Calculated properties

Q: What does r²SCAN give for orthorhombic Zn3PtZr4 [Pmm2]?
A: The imaginary part of the interband dielectric function at 3 eV is 11 and the imaginary part of the interband dielectric function at 5 eV is 7.7.

Q: What does r²SCAN give for tetragonal Al2GaAuCa [I4mm]?
A: The average net Bader charge per Ca atom is 1.42 e, the average net Bader charge per Au atom is -2.54 e, the average net Bader charge per Ga atom is -1.67 e and the average net Bader charge per Al atom is 1.39 e.

Q: What does r2SCAN+rVV10 give for triclinic scandium thiophosphate [P-1]?
A: The bulk elastic modulus is 24 GPa.

Task: estimate the r²SCAN result for tetragonal SnCaBa [P4/nmm] (at T = 300 K).
Answer: cubic-to-harmonic force ratio in percent at classical thermal displacements 18, four-phonon percentage of the total scattering rate of heat-carrying phonons 12 and percentage contribution of tunneling to thermal conductivity 3

Q: What does PBEsol give for ZnCrSi4O10 [P4/ncc]?
A: The calculated density is 3.368 g/cm^3, the nearest-neighbor distance averaged over all atoms is 1.672 angstrom, the length of lattice vector a is 7.208 angstrom, the c-axis lattice parameter is 14.79 angstrom and the ⟨d⟩ from the Zn site to its 4 NNs is 2.085 angstrom.

Task: estimate the r2SCAN+rVV10 result for monoclinic K3SbI6 [P2_1/c].
Answer: volume per atom 42.3 Å³ per atom

Q: What does r2SCAN shifted to the HSE06 gap give for monoclinic Na6Cl5F [C2/m]?
A: The direct optical absorption onset E_onset at 1 μm⁻¹ is 6.39 eV, the calculated absorption threshold measured from the band-gap energy is 0.05 eV, the direct optical absorption onset E_onset at 10 μm⁻¹ is 7.39 eV, the optical absorption coefficient for vertical transitions at a wavelength of 589 nm is 0.00 per μm and the ideal solar cell efficiency η (thickness L = 0.5 μm, direct absorption) is 0.0 %.

Task: estimate the HSE06 result for the point defect La_Ba in trigonal Bi4Mg5Ba [P-3m1].
Answer: donor level (+1/0) above E_v 0.59 eV and donor level (+1/0) below E_c 0.00 eV